* film of crystalline V₃MoC₄ on a-Al₂O₃, with 2 O/nm² at the interface: r2SCAN (remark: a learned potential made the glass) metal work function after separation from the dielectric 5.331 eV, ideal work of separation with unrelaxed surfaces 1.673 J/m²
* orthorhombic Y₂CrO₅ (Pnma): HSE06 calculated direct gap E_g^dir 2.94 eV
* monoclinic Cu₃In₃O₈ (P2₁/c): r2SCAN minimum Cu–O interatomic distance 1.83 Å, minimum In–O interatomic distance 2.15 Å
* orthorhombic Ti₂In (Cmcm), -2.25% biaxial strain in the (001) plane, other dimensions held: r2SCAN average nearest-neighbor distance ⟨d_NN⟩ 2.753 Å, minimum distance from In to its nearest neighbors 2.818 Å, longest In–X distance (X = first-shell neighbor) 3.082 Å
* rhombohedral indium monosulfide (R3m), on the lattice of InSe: r²SCANh calculated lowest direct bandgap 1.343 eV; vs experimental value: unstrained InS (β, orthorhombic): smallest direct gap 2.58 eV
* tetragonal VMnPd₆ (P4/mmm), at 10 GPa: PBEsol elastic stiffness c13 209.3 GPa, elastic stiffness c33 328.0 GPa, elastic stiffness c44 143.4 GPa, largest local magnetic moment (spin contribution) 3.895 μB, Poisson's ratio (Voigt–Reuss–Hill average) 0.324, longitudinal acoustic velocity (polycrystalline average) 5.797 km/s
* triclinic MnVF₆ (P1̄): r²SCAN+U principal component of the electric field gradient at the manganese site -1.59 ×10²¹ V/m², Mn quadrupolar asymmetry parameter η_Q 0.38, Mn quadrupolar coupling constant C_Q (absolute value) 12.7 MHz, highest-frequency Mn NQR line 3.71 MHz, principal component of the electric field gradient at the vanadium site 10.9 ×10²¹ V/m², V quadrupolar asymmetry parameter η_Q 0.19
* Sc2Ta3C4 (C2/m): r2SCAN Sc 3d orbital occupancy per atom 1.8, centre of gravity of the occupied Sc 3d states with respect to the Fermi energy -2.62 eV, Ta 5d orbital occupancy per atom 3.7, C 2p orbital occupancy per atom 3.4, centre of gravity of the occupied C 2p states with respect to the Fermi energy -3.97 eV
* L12 Mn3Ge (Pm-3m), +2% biaxial strain in the (001) plane: HSEsol (remark: doubtful; without LO-TO splitting) highest optical phonon frequency at Γ 228 1/cm
* rhombohedral CsRb₂LaCl₆ (R3): r²SCAN+rVV10 minimum La–Cl interatomic distance 2.80 Å, minimum Rb–Cl interatomic distance 3.19 Å, minimum Cs–Cl interatomic distance 3.34 Å
* triclinic Cs₃NbF₆ (P1̄): r2SCAN splitting between the top valence band and the next same-spin band 0.00 eV
* CsKCeBr6 (P-31c): r²SCAN+rVV10 shifted to the HSE06 gap calculated absorption onset relative to the band gap 0.18 eV, direct optical absorption onset E_onset at 10 μm⁻¹ 2.89 eV, direct absorption coefficient at 589 nm 0.00 per μm, photovoltaic efficiency limit of a 0.5 μm film from direct optical transitions 6.1 %
* tetragonal Ca₂Zn₄Ga₃Si (P4̄m2): r2SCAN absorptive part of the interband relative permittivity at 0.5 eV 43, absorptive part of the interband relative permittivity at 0.75 eV 28, absorptive part of the interband relative permittivity at 1 eV 21, absorptive part of the interband relative permittivity at 1.25 eV 14, absorptive part of the interband relative permittivity at 1.5 eV 12, absorptive part of the interband relative permittivity at 2 eV 20
* tetragonal V₄PdPt₅ (P4/mmm): r2SCAN modulus of rigidity (G) 113 GPa, Young's modulus 290 GPa, Poisson's ratio ν 0.28, crystal density 14.9 g/cm³, bulk modulus 220 GPa, universal anisotropy 0.89
* rock-salt EuSe (Fm-3m): PBE unit-cell parameter a 6.097 Å; vs experimental value: a = 6.195 Å
* rhombohedral AlB₄As₅ (R3m): PET-OMat-S (machine-learned potential) lowest zone-centre optic mode frequency (negative when imaginary) 69.41 1/cm
* monoclinic niobium oxide dibromide (C2), neutral Nb vacancy, Nb-rich: r²SCAN+rVV10 formation energy of the unrelaxed defect 9.57 eV, change in net magnetic moment 1 μB
* trigonal Zr₄Ga₂CN (P3̄m1): r2SCAN (remark: doubtful: the average over energy may be far from the value at the Fermi level itself, and can even change the other way) density of states N(E) averaged over approximately E_F ± 0.2 eV 0.336 states/eV per atom
* Sn14SiC (I-42m): PBEsol ΔH_f 0.22 eV per atom
* InAl3P4 (P-43m), C on P's site, in the growth that favours it most: r²SCAN with HSE06 band edges formation energy in the 0 charge state with the Fermi level at the valence band maximum 2.67 eV, formation energy in the -1 charge state with the Fermi level at the valence band maximum 2.81 eV
* GdOI (P4/nmm): r²SCAN+rVV10 principal component of the electric field gradient at the gadolinium site 15.6 ×10²¹ V/m², Gd quadrupolar asymmetry parameter η_Q 0.00, Gd quadrupolar coupling constant C_Q (absolute value) 479 MHz, highest-frequency Gd NQR line 240 MHz, principal component of the electric field gradient at the oxygen site 0.50 ×10²¹ V/m², O quadrupolar asymmetry parameter η_Q 0.00
* orthorhombic ScBeB₂ (Cmcm): linear response in PBEsol EPC constant λ 0.25
* Tc2O3F2 (P-1): r2SCAN (remark: The state that began with all its spins parallel has moments of quite other sizes, and lies 126 meV per spin above this order in r2SCAN, which is far less than in the model. So its spins don't follow the model, and none of these values can be relied on) asymptotic Curie temperature -1160 K
* monoclinic Ba₅Co₄MnO₁₄ (P2₁): r²SCAN+U m(Mn) -2.53 μB